Formula & Symmetry & Method & Remark & Result \\
\hline
PtSe$_2$(0001)/MgAs$_4$(100) interface & - & r2SCAN+rVV10 & this method failed a lab check: work of separation & W$_{sep}$ 0.269 J/m^2 \\
amorphous Sb$_{10}$Se$_{90}$ & - & r2SCAN+rVV10 & a learned potential made the glass; this method failed its lab check; its conductivities tend to be low & κ$_{AF}$ at 600 K 0.132 W m-1 K-1 \\
PtNiCa$_2$O$_6$ & #12 & r2SCAN+U & - & N_3d(E$_F$) of Ca in states/(eV·Ca atom) 0.060; N_3d(E$_F$) of Ni in states/(eV·Ni atom) 0.23; N_5d(E$_F$) of Pt in states/(eV·Pt atom) 1.26; N_2p(E$_F$) of O in states/(eV·O atom) 0.44 \\
brownmillerite Sr2In2O5 & Ima2 & r2SCAN+SOC & - & thermoelectric power of the undoped crystal at 900 K -326 uV/K \\
GaPdMgSc & #216 & r²SCAN & - & shear modulus μ 35.6 GPa; Young modulus 94.8 GPa; negative ratio of transverse to axial strain 0.33; crystallographic density D$_x$ 5.85 g/cm³; bulk modulus 93.3 GPa; universal elastic anisotropy index 2.4 \\
Ag3InGa2O6 & C2/m & r²SCAN & - & average volume per atom 13 Å³/atom \\
PdY$_2$Te$_3$ & #62 & r2SCAN+rVV10 & - & number of 4d electrons per yttrium atom in filled states 1.9; number of 4d electrons per palladium atom in filled states 9.4; VBM-referenced center of mass of the occupied Pd 4d partial DOS -3.07 eV; number of 5s electrons per tellurium atom in filled states 1.7; VBM-referenced center of mass of the occupied Te 5s partial DOS -11.74 eV; number of 5p electrons per tellurium atom in filled states 4.5 \\
PuHg$_3$Te$_2$F$_6$ & #12 & r2SCAN+rVV10 & - & magnetic moment per atom 0.3 μ_B/atom \\